First-principles data

Task: estimate the r2SCAN+U shifted to the HSE06 gap result for Y2NiGeO6 [P21/c].
Answer: photon energy at which the direct absorption coefficient reaches 1 μm⁻¹ 5.32 eV, calculated absorption onset relative to the band gap 0.34 eV, photon energy at which the direct absorption coefficient reaches 10 μm⁻¹ 5.96 eV, linear absorption coefficient (direct transitions, 589 nm) 0.00 per μm and theoretical maximum power conversion efficiency of a 0.5 μm thick solar cell from direct absorption 0.0 %